First-principles data

With WC, we obtain for PtGe2 (space group Pnnm) a density of states within about 0.2 eV of the Fermi energy of 0.380 states/eV per atom.
With HSE, we obtain for the Nb-Pt compound Nb<sub>2</sub>Pt (space group I4/mcm) (at 3 GPa) a density of states within about 0.2 eV of the Fermi energy of 0.660 states/eV per atom.
With rSCAN, we obtain for Cu3Au-type VIr<sub>3</sub> a density of states within about 0.2 eV of the Fermi energy of 0.475 states/eV per atom and a Fermi velocity averaged over the Fermi surface of 5.212 10⁵ m/s.
Calculations on Heusler AuAgZn<sub>2</sub> (on the lattice of ScAgZn2) with LDA yield a density of states within about 0.2 eV of the Fermi energy of 0.238 states/eV per atom and a Fermi velocity averaged over the Fermi surface of 14.22 10⁵ m/s.
Calculations on a two-dimensional structure of Ni<sub>3</sub>GeTe<sub>2</sub> (two layers, parallel, Te over Te) with HSE06+D3(BJ) yield a density of states within about 0.2 eV of the Fermi energy of 0.365 states/eV per atom.
With AM05, we obtain for the barium strontium zinc germanide BaSrZn<sub>2</sub>Ge<sub>2</sub> (space group P-3m1) a density of states within about 0.2 eV of the Fermi energy of 0.243 states/eV per atom.
With r²SCAN, we obtain for LaSm3N4 (space group Pm-3m) (-3.6% uniaxial strain along [110], other dimensions held) (remark: doubtful: the average over energy may be far from the value at the Fermi level itself, and can even change the other way) a density of states within about 0.2 eV of the Fermi energy of 0.289 states/eV per atom.
With mBEEF, we obtain for the Sc-Hf-Lu-Ti compound ScHfLuTi<sub>5</sub> (space group Amm2) a density of states within about 0.2 eV of the Fermi energy of 0.828 states/eV per atom.
Calculations on a (100)-oriented LaIr<sub>2</sub>GeP surface (space group P4/nmm) (8.3 Å film) with GGA-PBEsol yield a density of states within about 0.2 eV of the Fermi energy of 0.619 states/eV per atom.
Calculations on the ruthenium tantalum carbide Ru<sub>2</sub>Ta<sub>2</sub>C<sub>3</sub> (space group C2/m) with HSE03 yield a density of states within about 0.2 eV of the Fermi energy of 0.285 states/eV per atom.
With r2SCAN+rVV10, we obtain for InSeH (space group P-1) (on the lattice of AuSeH) a density of states within about 0.2 eV of the Fermi energy of 0.317 states/eV per atom.
With r²SCAN, we obtain for the Zr-In compound ZrIn<sub>2</sub> (space group Fddd) a density of states within about 0.2 eV of the Fermi energy of 1.005 states/eV per atom, an intraband plasma frequency ω<sub>p</sub> (isotropic average) of 3.768 eV and a directionally averaged resistivity–mean free path product of 14.12 10⁻¹⁶ Ω m².
Calculations on TiMo<sub>2</sub>Si<sub>3</sub>Ge<sub>3</sub> (space group C2) with r²SCAN yield a density of states within about 0.2 eV of the Fermi energy of 0.346 states/eV per atom.
With GGA-PBEsol, we obtain for the calcium palladium tin germanide Ca<sub>2</sub>Pd<sub>2</sub>Sn<sub>3</sub>Ge (space group Cm) a density of states within about 0.2 eV of the Fermi energy of 0.359 states/eV per atom.
Calculations on Au (space group I4/mmm) with MS2 yield a density of states within about 0.2 eV of the Fermi energy of 0.281 states/eV per atom and a Fermi velocity averaged over the Fermi surface of 13.86 10⁵ m/s.
With SCAN, we obtain for the strontium bismuth niobium oxide SrBi<sub>2</sub>NbO<sub>6</sub> (space group R3) a density of states within about 0.2 eV of the Fermi energy of 0.257 states/eV per atom.
Calculations on the (001) surface of V-W-Cr compound V<sub>3</sub>WCr (space group C2/m) (5.8 Å film) with N12 yield a density of states within about 0.2 eV of the Fermi energy of 1.363 states/eV per atom.
With r²SCAN, we obtain for ScRhPtSn (space group I-4m2) (+4.5% biaxial strain in the (110) plane) a density of states within about 0.2 eV of the Fermi energy of 0.473 states/eV per atom, a Fermi velocity averaged over the Fermi surface of 2.790 10⁵ m/s, a strain energy of 67.05 meV atom⁻¹ and an average in-plane normal stress (+ tensile, − compressive) of 13.14 GPa.
With rMS-RPBEl, we obtain for the Zn-Pt-In compound ZnPt<sub>2</sub>In (space group Pmm2) (+0.5% biaxial strain in the (010) plane) a density of states within about 0.2 eV of the Fermi energy of 0.267 states/eV per atom, a Fermi velocity averaged over the Fermi surface of 10.50 10⁵ m/s, a strain energy of 0.650 meV atom⁻¹ and an average in-plane normal stress (+ tensile, − compressive) of 1.184 GPa.
With r²SCAN, we obtain for the (100) surface of CoAu8 (space group I4/mmm) (17.4 Å film) (remark: not the ground state; doubtful: the cells may be in different spin or electronic states, so their differences needn't come from the stated change) a density of states within about 0.2 eV of the Fermi energy of 0.361 states/eV per atom, an electron spin polarization in an energy window around E<sub>F</sub> of -27.53 % and a highest spin moment of any atom of 2.350 μB.
Calculations on the (110) surface of Ta-Co-In compound TaCo<sub>2</sub>In (space group Fm-3m) (4.3 Å film) with GGA-PBEsol yield a density of states within about 0.2 eV of the Fermi energy of 1.160 states/eV per atom, a highest spin moment of any atom of 0.000 μB and an electron spin polarization in an energy window around E<sub>F</sub> of 2.41 %.
Calculations on the (100) surface of Ca-Ag-Zn compound CaAg<sub>2</sub>Zn<sub>2</sub> (space group I4/mmm) (4.2 Å film) with r²SCAN (remark: doubtful) yield a density of states within about 0.2 eV of the Fermi energy of 0.455 states/eV per atom.
Calculations on the Fe-Au compound FeAu<sub>7</sub> (space group Fm-3m) with HSE (remark: not the ground state) yield a density of states within about 0.2 eV of the Fermi energy of 0.720 states/eV per atom, an electron spin polarization in an energy window around E<sub>F</sub> of -62.91 % and a highest spin moment of any atom of 3.605 μB.
With OFR2, we obtain for the niobium tungsten vanadium germanide NbWV<sub>2</sub>Ge<sub>2</sub> (space group P4mm) a density of states within about 0.2 eV of the Fermi energy of 0.704 states/eV per atom.
With v2-sregTM, we obtain for the manganese nickel sulfide MnNi<sub>3</sub>S<sub>4</sub> (space group P-43m) (-1.5% biaxial strain in the (110) plane) a density of states within about 0.2 eV of the Fermi energy of 0.553 states/eV per atom.
Calculations on Ag3Cu (space group I4/mmm) with r2SCAN+rVV10 yield a density of states within about 0.2 eV of the Fermi energy of 0.266 states/eV per atom and a Fermi velocity averaged over the Fermi surface of 13.31 10⁵ m/s.
Calculations on the Fe-Pt-Ni compound Fe<sub>2</sub>Pt<sub>3</sub>Ni<sub>2</sub> (space group C2/m) with HSE yield a density of states within about 0.2 eV of the Fermi energy of 0.335 states/eV per atom, an electron spin polarization in an energy window around E<sub>F</sub> of -31.94 % and a highest spin moment of any atom of 3.461 μB.
With r²SCAN, we obtain for the Ta-Ru-Ag-Ni compound TaRuAgNi (space group Pmmm) a density of states within about 0.2 eV of the Fermi energy of 0.201 states/eV per atom, a Fermi velocity averaged over the Fermi surface of 3.919 10⁵ m/s, an intraband plasma frequency ω<sub>p</sub> (isotropic average) of 2.687 eV and a directionally averaged resistivity–mean free path product of 37.61 10⁻¹⁶ Ω m².
With HSE, we obtain for TaTi<sub>2</sub>SiC<sub>4</sub> (space group P3m1) (-1.6% uniaxial strain along [0001]) a density of states within about 0.2 eV of the Fermi energy of 0.193 states/eV per atom, a strain energy of 2.246 meV atom⁻¹ and a stress along the uniaxial loading direction (positive for tension) of -3.503 GPa.
Calculations on ScTiNi4Al2 (space group P4/mmm) with LDA yield a density of states within about 0.2 eV of the Fermi energy of 0.645 states/eV per atom.
Calculations on vulcanite CuTe (space group Pmmn) with HSE12s (remark: doubtful) yield a density of states within about 0.2 eV of the Fermi energy of 0.284 states/eV per atom.
With PBEsol+U, we obtain for a (001) film of MgY2Se3 (about 9 Å thick (on the ordered crystal's own axes), with Sc for the outermost Y) a density of states within about 0.2 eV of the Fermi energy of 0.637 states/eV per atom.